When YMnIr intermetallic (P1) is calculated with r²SCAN, the formation energy is -0.64 eV per atom.
We ran r²SCAN on Tb6BeI12 (R-3) and found that its formation energy is -1.40 eV per atom.
When Li5Pt intermetallic (P4/mmm) is calculated with HSE, the formation energy is -0.25 eV per atom.
We ran r²SCAN on Mo2Ni intermetallic (I4/mmm) and found that its formation energy is 0.08 eV per atom.
We ran r2SCAN+rVV10 on barium mercury antimonide (Ba2Hg3Sb2) (C2/m) and found that its formation energy is -0.75 eV per atom.
We ran r2SCAN+rVV10 on Ca3AgBi2 intermetallic (Pnma) and found that its formation energy is -0.81 eV per atom.
We ran r²SCAN on LuNbS2O2 (C2) and found that its formation energy is -2.32 eV per atom.
We ran HSE on Cu2HgGeSeS2Te (Cm) and found that its formation energy is -0.33 eV per atom.
We ran r2SCAN+rVV10 on C4H12N4O7Zn (P-1) and found that its formation energy is -0.43 eV per atom.
When gallium aluminum telluride (Ga2AlTe3) (C2/m) is calculated with r2SCAN+rVV10, the formation energy is -0.43 eV per atom.
We ran r²SCAN on MgCrPd14 (P4/mmm) and found that its formation energy is -0.16 eV per atom.
When barium iron scandium oxide (Ba3Fe2ScO9) (P-3m1) is calculated with r2SCAN+U, the formation energy is -2.51 eV per atom.
We ran PET-OMat-S (machine-learned potential) on TiNbSi2 (Pmc21) and found that its formation energy is -0.69 eV per atom.
We ran PET-OMat-S (machine-learned potential) on tantalum tungsten titanium carbide (TaWTi2C4) (P3m1) and found that its formation energy is -0.22 eV per atom.
When lithium plutonium chloride (LiPu2Cl8) (C2/m) is calculated with r2SCAN+rVV10, the formation energy is -2.25 eV per atom.
When InBr2I (P63/mmc) is calculated with r²SCAN, the formation energy is -0.52 eV per atom.
When PdHgIn4 intermetallic (P4/mmm) is calculated with HSE (remark: doubtful: it includes the strain energy of another functional's geometry), the formation energy is -0.27 eV per atom.
When potassium cerium tin selenide (K3Ce3SnSe8) (R-3m) is calculated with r2SCAN+rVV10, the formation energy is -1.67 eV per atom.
We ran r²SCAN on Y2Ru2Ga intermetallic (Immm) and found that its formation energy is -0.50 eV per atom.
When potassium gold hafnium telluride (K2Au2HfTe4) (C222) is calculated with HSE, the formation energy is -0.75 eV per atom.
When SrNiIrSn2 intermetallic (I-4m2) is calculated with r²SCAN, the formation energy is -0.39 eV per atom.
When silver vanadium fluoride (Ag3VF8) (C222) is calculated with r²SCAN, the formation energy is -2.01 eV per atom.
We ran r2SCAN+rVV10 on a random substitutional alloy of Pd0.125Ge0.875S (Pnma) (remark: The cell didn't keep the structure that is given, since its atoms moved up to 1.1 Å from their sites, so its values are those of a distorted form) and found that its formation energy is -0.24 eV per atom.
We ran r²SCAN on AlRhO4 (I41md) and found that its formation energy is -1.79 eV per atom.